Calculated properties

Ca2Cu2Ag in C2/c by r2SCAN => heat of formation -0.15 eV/atom
Ba3Mn2V4O14F2 in C2/m by r2SCAN+U => bulk modulus B_0 58 GPa
AgIn2PSe2 in #119, Sm-on-Ag substitution, in the growth that favours it most by r2SCAN+rVV10 with HSE06 band edges (remark: further charges may be stable) => formation energy in the +2 charge state with the Fermi level at the valence band maximum 0.44 eV, formation energy in the +1 charge state with the Fermi level at the valence band maximum 1.26 eV, formation energy in the 0 charge state with the Fermi level at the valence band maximum 2.11 eV
Zn2InCl5 in Fd-3m, (111) surface by r2SCAN+rVV10 => surface energy 0.18 J/m2
WC-type ZrTe(11-20) deposited on rhombohedral AgInO2(11-20) by r2SCAN+rVV10 => minimum distance across the interface d_min 1.88 Å, interface dipole barrier -0.436 eV
Sc2TiO5 in Pnma by r2SCAN => theoretical bandgap energy 3.66 eV
Cs2PaI4Br2 in C2/m by r2SCAN+rVV10 => hull distance 9 meV/atom, cohesive energy 3.56 eV/atom, theoretical density 4.97 g cm⁻³, spin-orbit-corrected formation energy per atom -1.644 eV/atom
rhombohedral LaGaO3 in R-3c by r2SCAN => rms atomic displacement of lanthanum per Cartesian direction at 0 K 0.034 Å, rms atomic displacement of gallium per Cartesian direction at 0 K 0.034 Å, rms atomic displacement of oxygen per Cartesian direction at 0 K 0.059 Å
Ca[B(OH)4]2 in P-1 by r2SCAN+rVV10 => average volume per atom 7.4 Å^3/atom
ZrO2 in C2/m by r2SCAN => average QTAIM atomic volume of Zr 10.7 Å3, average QTAIM atomic volume of O 16.5 Å3
Ba3CeCr2O9 in C2 by HSE06 => theoretical E_g (direct) 2.48 eV
Ta2WB2 in P4/mbm by PBEsol => near-Fermi-level density of states (DOS, window half-width ≈ 0.2 eV) 0.222 states/eV per atom, Voigt–Reuss–Hill shear modulus 222.6 GPa, isotropic Young's modulus in the Voigt–Reuss–Hill (VRH) scheme 538.1 GPa, stiffness matrix element C11 623.7 GPa, stiffness matrix element C12 132.1 GPa, stiffness matrix element C13 179.2 GPa
antifluorite Mg2C, +0.75% biaxial strain in the (110) plane by B3LYP => theoretical bandgap energy 2.09 eV
BaAg2GeSe3S in P1 by HSE06+SOC => intrinsic electrical conductivity divided by the relaxation time at 600 K 5.9e-05 ×10¹⁸ per Ω m s, intrinsic electrical conductivity divided by the relaxation time at 900 K 0.0042 ×10¹⁸ per Ω m s
Hg2SO4 in P2/c, holes by r2SCAN+SOC => Seebeck coefficient S at room temperature and doping concentration 1e+18 cm⁻³ 433 uV/K, Seebeck coefficient S at room temperature and doping concentration 1e+19 cm⁻³ 240 uV/K, Seebeck coefficient S at room temperature and doping concentration 1e+20 cm⁻³ 86 uV/K, Seebeck coefficient S at room temperature and doping concentration 1e+21 cm⁻³ 23 uV/K
Zr6CoPt2 in Amm2 by r2SCAN => interband contribution to ε_2 at 3 eV 16, interband contribution to ε_2 at 5 eV 11
SrCa4Pd in Immm by r2SCAN => interband contribution to ε_2 at 0.5 eV 90, interband contribution to ε_2 at 0.75 eV 45, interband contribution to ε_2 at 1 eV 23, interband contribution to ε_2 at 1.25 eV 14, interband contribution to ε_2 at 1.5 eV 7.5, interband contribution to ε_2 at 2 eV 3.9
MoTe2O7 in P2_1/c by r2SCAN => √⟨u_a²⟩ of O at 298 K 0.123 Å, rms vibrational amplitude of O in the b direction at 298 K 0.117 Å, rms thermal displacement of O atoms parallel to c at 298 K 0.116 Å
Cs3NaNp2Te6 in C2/m by r2SCAN+rVV10 => VB1–VB2 splitting in the spin channel of the VBM 0.00 eV
C10H5Cl2NO2 in P-1, at 3 GPa by mBJ (remark: doubtful) => directional harmonic mean hole mass ⟨1/m_h*⟩⁻¹ 4.839 mₑ
Sc6BiP2S3 in C2/m by r2SCAN => DOS(E_F) (with SOC) 0.39 per eV per atom
amorphous B58Si36C6 (mass density 2.074 g cm⁻³) by r2SCAN+rVV10 (remark: a learned potential made the glass; this method failed its lab check; its conductivities tend to be low) => Allen-Feldman thermal conductivity at 100 K 0.368 W/(m K), Allen-Feldman thermal conductivity at 150 K 0.530 W/(m K), Allen-Feldman thermal conductivity at 200 K 0.636 W/(m K), Allen-Feldman thermal conductivity at 250 K 0.706 W/(m K), Allen-Feldman thermal conductivity at 400 K 0.809 W/(m K), Allen-Feldman thermal conductivity at 500 K 0.840 W/(m K)
Sr3IrSn3 in C2/m by r2SCAN => n(Ir 5d) per atom summed over filled states 8.4, occupied Ir 5d band center relative to the Fermi level -2.17 eV, n(Sn 5s) per atom summed over filled states 1.6, occupied Sn 5s band center relative to the Fermi level -7.31 eV, n(Sn 5p) per atom summed over filled states 3.4, occupied Sn 5p band center relative to the Fermi level -2.08 eV
Cd2GeP4 in Pnma, at 600 K by r2SCAN => ω at 50% κ_ph accumulation 36 1/cm, ω at 90% κ_ph accumulation 118 1/cm
Fe6CoRh5 in Immm by r2SCAN => μ_0M 1.99 T, spin polarization of the density of states at the Fermi level -77 %
LaIrPF in P4/nmm by r2SCAN => ρλ product along the least favorable axis 341 ×10⁻¹⁶ Ω m²
cubic CoSi2(110) deposited on α-SnWO4(010) by r2SCAN+rVV10 => minimum distance across the interface d_min 2.41 Å, interface dipole barrier 0.99 eV
NaAlO2 in Pna2_1 by r2SCAN => dω_max/dP 5.4 cm-1/GPa, mode Grüneisen parameter of the highest-frequency phonon 0.53, smallest Gruneisen parameter of phonon modes at 50 cm-1 and above 0.1, elastic bulk modulus 87 GPa
ThZn3Ga in I4mm by r2SCAN => interband contribution to ε_2 at 0.5 eV 29, interband contribution to ε_2 at 0.75 eV 26, interband contribution to ε_2 at 1 eV 31, interband contribution to ε_2 at 1.25 eV 32, interband contribution to ε_2 at 1.5 eV 30, interband contribution to ε_2 at 2 eV 26
Pd4SnTe5 in C2/m by r2SCAN+rVV10 => mean Bader charge on palladium atoms -0.27 e, mean Bader charge on tin atoms 0.82 e, mean Bader charge on tellurium atoms 0.05 e
Na2LiBiMg2O6 in C2/m by r2SCAN => minimum bismuth–oxygen bond distance d_min 2.11 Å, minimum magnesium–oxygen bond distance d_min 2.11 Å, minimum lithium–oxygen bond distance d_min 2.30 Å, minimum sodium–oxygen bond distance d_min 2.32 Å
Nb2AsP in Imm2 by BLYP => near-Fermi-level density of states (DOS, window half-width ≈ 0.2 eV) 0.229 states/eV per atom, ⟨v_F⟩ 2.866 10⁵ m/s